Calculated properties

When O4SeTl2 (Pnma, no. 62) is calculated with r2SCAN meta-GGA, the computed direct-gap volume deformation potential aV is 2.37 eV and the bulk modulus B is 23.5 GPa.
When p-type carriers in tetragonal O4Pb3 is calculated with r2SCAN+SOC, the Seebeck coefficient S at T = 300 K and doping concentration 1e+18 cm⁻³ is 646 μV K⁻¹, the Seebeck coefficient S at T = 300 K and doping concentration 1e+19 cm⁻³ is 449 μV K⁻¹, the Seebeck coefficient S at T = 300 K and doping concentration 1e+20 cm⁻³ is 258 μV K⁻¹ and the Seebeck coefficient S at T = 300 K and doping concentration 1e+21 cm⁻³ is 96 μV K⁻¹.
We ran HSE06 hybrid DFT on Au on Si's site next to interstitial C in diamond cubic Si (Fd-3m) (remark: Au_Si–C_i(+1) can rearrange into a lower defect; Au_Si–C_i can rearrange into a lower defect) and found that its association energy (> 0 is attractive) for p-type limit, EF = Ev is 1.11 eV.
We ran r2SCAN+rVV10 on I4Li2NaTl (I-42m, no. 121) and found that its mean Bader atomic volume of sodium is 11.4 Å³, its mean Bader atomic volume of lithium is 4.3 Å³, its mean Bader atomic volume of thallium is 38.2 Å³ and its mean Bader atomic volume of iodine is 61.1 Å³.
We ran r2SCAN+U on BaF6MoRb (P-31c, no. 163) and found that its effective DOS Nv (T = 300 K) is 1.5e+21 per cm³ and its splitting between the top valence band and the next same-spin band is 0.00 eV.
We ran PBEsol+DMFT on Ba2LaRuS6 (Fm-3m) (remark: not the ground state) and found that its largest screened d-shell local moment in the paramagnetic phase is 2.000 Bohr magnetons and its largest instantaneous d-electron local moment is 2.403 Bohr magnetons.
We ran r2SCAN+rVV10 on polar orthorhombic ZrO2(110) deposited on cubic BaSnO3(110) and found that its W_sep is 2.14 J m⁻², its d_min (film–substrate) is 2.00 Å and its interfacial dipole energy is -0.588 eV.
When F7SmZr (P2_1, no. 4) is calculated with r2SCAN meta-GGA, the enthalpy of formation is -4.22 eV per atom.
We ran r2SCAN meta-GGA on AlO6WY (P-31c, no. 163) and found that its rms atomic displacement of yttrium per Cartesian direction at 298 K is 0.076 Å, its rms atomic displacement of aluminum per Cartesian direction at 298 K is 0.068 Å, its rms atomic displacement of tungsten per Cartesian direction at 298 K is 0.061 Å and its rms atomic displacement of oxygen per Cartesian direction at 298 K is 0.076 Å.
When CaO3V (P-1, no. 2) is calculated with r2SCAN+U, the electron band mass is 0.74 m₀.
When K3Se4Ta (Pnma, no. 62) is calculated with HSE06 hybrid DFT, the computed band gap is 3.05 eV.
We ran r2SCAN meta-GGA on Fe3RuZr4 (P4/mmm, no. 123) and found that its B0 is 144 GPa.
When Ba5Bi3Cl (I4/mcm) is calculated with r2SCAN+rVV10, the number of 5p electrons per barium atom in filled states is 6.0, the occupied Ba 5p band center relative to the valence band maximum is -14.24 eV, the number of 6s electrons per bismuth atom in filled states is 1.9, the occupied Bi 6s band center relative to the valence band maximum is -9.92 eV, the number of 6p electrons per bismuth atom in filled states is 4.9 and the occupied Bi 6p band center relative to the valence band maximum is -1.45 eV.
We ran r2SCAN meta-GGA on La2O2ICl (P4mm) and found that its Vzz(O) is -0.73 ×10²¹ V/m², its quadrupole asymmetry parameter for oxygen is 0.30, its size of the O NMR quadrupolar coupling CQ is 0.452 MHz, its position of the highest-frequency peak in the oxygen NQR spectrum is 0.133 MHz, its Vzz(I) is 4.32 ×10²¹ V/m² and its quadrupole asymmetry parameter for iodine is 0.00.
When substitutional silver in C (Fd-3m, no. 227) is calculated with DD-RSH-CAM, the transition level ε(2+/1+) measured from the VBM is 0.60 eV, the transition level ε(2+/1+) measured down from the CBM is 4.97 eV, the transition level ε(1−/2−) measured from the VBM is 4.63 eV and the transition level ε(1−/2−) measured down from the CBM is 0.94 eV.
When As2La4Ni4PSb (Imm2, no. 44) is calculated with DFT (PBEsol) (remark: doubtful: the cell and its end members may not have kept one structure), the ΔE_mix vs. P-6m2 La2Ni2AsP and P-6m2 La2Ni2AsSb is -2.032 meV/atom.
When Sr2CaMg3 (P4/mmm) is calculated with r2SCAN meta-GGA, the C11 is 28.6 GPa, the C12 is 19.7 GPa, the C13 is 18.5 GPa, the C33 is 30.3 GPa, the C44 is 22.3 GPa and the C66 is 23.1 GPa.
When Cu4La4O9 (Pmm2, no. 25) is calculated with r2SCAN+U, the crystallographic density Dx is 5.45 g/cm³.
When Cl on S's site in Ag10Si3S11 (P-1) (site 2i at 0.47 0.5 0.16) is calculated with r2SCAN with HSE06 band edges, the transition level ε(1+/1−) measured from the VBM is 1.68 eV and the transition level ε(1+/1−) measured down from the CBM is 0.33 eV.
We ran r2SCAN+rVV10 with HSE06 band edges on an oxygen dopant on a sulfur site in S3Ti (P2_1/m, no. 11) (site 2e at 0.74 0.25 0.45, in the growth that favours it most) and found that its charge-state 0 formation energy (EF at the VB maximum) is 1.28 eV.
When dolomite-type C2CdMgO6 (R-3, no. 148) is calculated with DFT (PBEsol), the B0 is 110 GPa.
When C12H15NO5S (P2_1, no. 4) is calculated with r2SCAN+rVV10, the Bader partial charge averaged over C sites is 0.24 e, the Bader partial charge averaged over H sites is 0.10 e, the Bader partial charge averaged over O sites is -1.28 e, the Bader partial charge averaged over N sites is -1.28 e and the Bader partial charge averaged over S sites is 3.24 e.
We ran r2SCAN meta-GGA on AgCa2Rh4Sb3 (P-4m2, no. 115) and found that its ωp is 3.58 eV, its RMS Fermi velocity is 4.19 ×10⁵ m/s, its ρ0 × λ is 17.6 ×10⁻¹⁶ Ω m², its minimum unscreened plasma frequency is 3.40 eV, its max. plasma freq. is 3.67 eV and its ρλ product along the best axis is 16.2 ×10⁻¹⁶ Ω m².
We ran r2SCAN+SOC on p-type carriers in BeO4Zn3 (Pmn2_1, no. 31) and found that its Seebeck coefficient S at T = 900 K and doping concentration 1e+18 cm⁻³ is 802 μV K⁻¹, its Seebeck coefficient S at T = 900 K and doping concentration 1e+19 cm⁻³ is 604 μV K⁻¹, its Seebeck coefficient S at T = 900 K and doping concentration 1e+20 cm⁻³ is 408 μV K⁻¹ and its Seebeck coefficient S at T = 900 K and doping concentration 1e+21 cm⁻³ is 223 μV K⁻¹.